When Cs2Tl2TeSe2 (C2/m, monoclinic) is calculated with r²SCAN+rVV10 shifted to the HSE06 gap, the refractive index for 589 nm light polarised parallel to the a-axis is 2.61, the refractive index for 589 nm light polarised parallel to the b-axis is 2.83 and the refractive index at 589 nm normal to the ab plane is 4.30. We ran r2SCAN meta-GGA on the Ba-La-Pd compound BaLaPd2 (Pmmn, orthorhombic) and found that its bulk modulus B0 is 35 GPa.